With r²SCAN and r²SCAN+rVV10, we obtain for Ag2 Cd1 S4 Sn1 (space group Pc) a static k value of 9. Calculations on Mn7InN2 (space group P4/mmm) with MACE-MPA-0 (machine-learned potential) yield a mean atomic volume of 11 Å^3/atom. Calculations on R-3m RbSmS2(10-14) on Pnma AlO2H(100) with r²SCAN+rVV10 yield a work per unit area to separate the interface into two free surfaces of 0.63 J m-2, a smallest cross-interface atomic separation of 2.25 Å and a dipole potential step across the interface of -0.11 eV. With HSE06+BSE, we obtain for C10H14O4Pt (space group P-1) a lowest bright exciton energy of 2.886 eV. Calculations on Au1 Hf1 Mo1 Zr1 (space group P4mm) with r2SCAN yield an imaginary part of the dielectric constant due to interband transitions at 3 eV of 20 and an imaginary part of the dielectric constant due to interband transitions at 5 eV of 11. Calculations on Au1 Cu2 Ni1 (space group I-4m2) with r2SCAN yield an imaginary part of the dielectric constant due to interband transitions at 3 eV of 11 and an imaginary part of the dielectric constant due to interband transitions at 5 eV of 5.2. Calculations on Al1 Cu2 Ga1 S4 (space group I-4) (600 K) with r2SCAN yield a third-order anharmonic force in classically sampled thermal configurations as a percent of the harmonic force of 28, a 100 × τ_4ph⁻¹/τ_total⁻¹ for heat-carrying modes of 23 and a percentage of lattice thermal conductivity from wave-like tunnelling of 6. Calculations on Al1 Ru3 Y2 (space group R-3m) with r2SCAN yield a calculated band gap of 0.0 eV. Calculations on the pyrite copper disulfide (100)/face-centered cubic gold (100) interface with r²SCAN+rVV10 yield a work per unit area to separate the interface into two free surfaces of 1.20 J m-2, a smallest cross-interface atomic separation of 2.41 Å and a work function difference (CuS2 minus Au) of 0.19 eV. Calculations on AgTaO3 (space group R3c) with r2SCAN yield a ΔE_hull of 0.0 meV/atom, an atomisation energy per atom of 6.10 eV/atom, a ρ of 9.23 g/cc and a ΔEf with SOC of -2.226 eV/atom. In experiments on AgTaO3 (perovskite type), the density is 9.244 g/cm³ (X-ray cell volume). With r2SCAN, we obtain for L12 VCo3 a mean atoms-in-molecules (AIM) charge on V of 1.10 e and a mean atoms-in-molecules (AIM) charge on Co of -0.37 e. Calculations on N5 Sc4 Ta1 (space group C2/m) with r2SCAN yield an Allen-Dynes logarithmic average frequency ωln calculated with the r2SCAN functional of 29.2 meV, a defect-free London length λL with the r2SCAN functional of 48 nm, a ξ0 (clean limit, r2SCAN) of 355 nm, a relative spread of the superconducting gap Δk across the Fermi surface in r2SCAN of 336 % and a r2SCAN product λ⟨ω²⟩ of EPC constant and mean square phonon frequency of 935 meV². Calculations on Hf1 In1 N1 Y2 (space group P4/mmm) with r2SCAN yield a R at λ = 450 nm of 52 %, a R at λ = 550 nm of 54 %, a R at λ = 633 nm of 53 % and a R at λ = 650 nm of 53 %. With r2SCAN, we obtain for Mn1 Ni1 Ru1 Zn1 (space group P4mm) a ΔEf of -0.2 eV/atom. Calculations on the (101) surface of V5SiB2 (space group I4/mcm) (ending in V over Si) with r2SCAN yield an E_vac − EF of 3.8 eV. With r²SCAN+rVV10, we obtain for Ba2S3 (space group I41md) an average self-force constant of Ba of 75 N/m and an average self-force constant of S of 99 N/m.